Within r2SCAN+D4, Fe3VSeS3 in Cc is found to have a crystallographic density D_x of 5.32 g/cm³ and an energy above the convex hull of competing phases of 65 meV/atom.